Simulation summary

| Crystal | Symmetry | Theory | Result |
|---|---|---|---|
| SrPt3Tl2 | P6/mmm | DFT (PBEsol) | cell volume 127.2 Å³; number of formula units Z 1 |
| MoNi<sub>2</sub>Rh | Pmm2 | r2SCAN meta-GGA | unit cell volume 100.0 Å³; number of atoms in the cell 8; volume per atom 12.50 Å³ |
| Zn<sub>9</sub>In(CN<sub>2</sub>)<sub>10</sub> | P1 | r2SCAN meta-GGA | conventional cell volume 1059 Å³; number of formula units Z 2; volume per atom 13.24 Å³ |
| GeSi<sub>3</sub>O<sub>8</sub> | R3m | MACE-MPA-0 (machine-learned potential) | unit cell volume (hexagonal axes, 36 atoms) 656.2 Å³; volume per atom 18.23 Å³ |
| Co<sub>3</sub>Pt<sub>2</sub>Ni<sub>3</sub> | Pm | SevenNet-0 (machine-learned potential) | volume of the unit cell 98.98 Å³; number of atoms in the cell 8 |
| K<sub>4</sub>LiNb<sub>3</sub>O<sub>10</sub> | Cm | r2SCAN meta-GGA | unit-cell volume 525.6 Å³; number of formula units Z 2; volume per atom 14.60 Å³ |
| spinel cadmium aluminate | - | HSE06 hybrid DFT | cell volume V 585.8 Å³; number of formula units Z 8 |
| RhPt<sub>3</sub>Zn<sub>4</sub> | P4/mmm | r2SCAN meta-GGA | cell volume (Z = 1) 110.8 Å³ |
| potassium aluminate | Pna2<sub>1</sub> | optPBE-vdW | volume of the unit cell (Z = 4) 239.1 Å³ |
| Bi<sub>2</sub>Si<sub>3</sub>O<sub>6</sub>(BO<sub>3</sub>)<sub>2</sub> | I2<sub>1</sub>3 | r2SCAN meta-GGA | cell volume (Z = 4) 1066 Å³; volume per atom 14.03 Å³ |
| SrPb<sub>2</sub>Te<sub>2</sub>Se | C2/m | DFT (PBEsol) | unit cell volume 781.3 Å³; number of formula units Z 4 |
| Pb2(OH)2BrCl | Cm | r2SCAN meta-GGA | unit cell volume 298.2 Å³; number of atoms in the cell 16 |